formula & space group & system & functional & remark & result \\
\hline
CaCuGe$_2$O$_6$ & C2/c & - & r2SCAN+U & - & energy of formation -2.03 eV/atom \\
YBiO$_2$S & P3m1 & - & r2SCAN & - & shear modulus 54.6 GPa; Young's modulus 141 GPa; Poisson ratio 0.29; density 6.88 g/cm³; hydrostatic bulk modulus 114 GPa; universal anisotropy index 0.15 \\
Ti$_2$AsF & Cmcm & - & r2SCAN+rVV10 & - & volume 15.1 Å³/atom \\
Sc$_2$O & P6$_3$mc & - & HSE06 & doubtful: it includes the strain energy of another functional's geometry & energy of formation -1.97 eV/atom \\
Mg$_3$Nb$_2$O$_8$ & Cmce & Al substituting for Mg, at (0.25, 0.13, 0.25) on a 8e lattice site & HSE06 & - & transition level above valence band (+1/0) 5.06 eV; transition level below conduction band (+1/0) 1.05 eV; transition level above valence band (0/-1) 5.57 eV; transition level below conduction band (0/-1) 0.54 eV \\
RbHgMnCl$_5$ & C2/c & - & HSE06 & - & theoretical least direct gap 3.03 eV; theoretical band gap with spin-orbit coupling 3.01 eV \\
Mg$_2$SnSiN$_4$ & I-42m & at 1.5 GPa & DD-r2SCANH & - & theoretical band gap 3.36 eV \\
Pnma gadolinium orthogallate (100) with a Pm-3m SrMg (110) overlayer & - & - & r2SCAN+rVV10 & - & shortest distance across 1.99 Å; interface dipole -0.47 eV \\
CoTiV$_4$O$_{12}$ & C2 & - & r2SCAN+U & - & field gradient Vzz (Co) -8.89 ×10²¹ V/m²; field gradient's asymmetry (Co) 0.31; quadrupole coupling size (Co) 90.3 MHz; highest NQR line (Co) 19.2 MHz; field gradient Vzz (Ti) 2.12 ×10²¹ V/m²; field gradient's asymmetry (Ti) 0.57 \\
Sr4MgZn3 & Pmm2 & La substituting for Sr (next to 2 Mg and 5 Zn), 1 in 16 & HSE06 & - & substitution energy 0.04 eV \\
IrPt$_2$Sn$_4$ & R-3m & - & r2SCAN & - & mean Bader charge (Ir) -0.94 e; mean Bader charge (Pt) -1.12 e; mean Bader charge (Sn) 0.80 e \\
Yb$_2$Be$_2$NiSi$_2$O$_{10}$ & P2$_1$/c & - & r2SCAN+U & - & nearest neighbours (Be–O) 1.57 Å; nearest neighbours (Si–O) 1.61 Å; nearest neighbours (Ni–O) 2.04 Å; nearest neighbours (Yb–O) 2.27 Å \\